Calculated properties

crystal & space group & method & mean field temperature without 4f moments [K] & Curie Weiss temperature without 4f moments [K] & magnon bandwidth [meV] \\
\hline
HoCr₄Al₈ & I4/mmm, No. 139 & r²SCAN & 2790 & -1560 & 601 \\